Computed values

Calculations on rhombohedral PbPoS₃ in R3c, No. 161 with HSE06 with spin-orbit coupling yield a HSE06 band gap including spin-orbit coupling of 0.38 eV, a VBM spin splitting (HSE06) of 365 meV, a VBM k-linear spin-splitting strength (HSE06+SOC) of 3.25 eV Å, a proportion of Rashba-type spin texture at the VB edge calculated with HSE06 of 100 %, a proportion of spin along one axis at the top of the valence band (HSE06 functional) of 50 % and a HSE06-calculated overall uniaxial share of spin polarisation at the valence band edge of 50 %.